Crystal  Symmetry  Method  Computed smallest direct gap [eV]
InAl5Sb6  R3  HSE06  1.455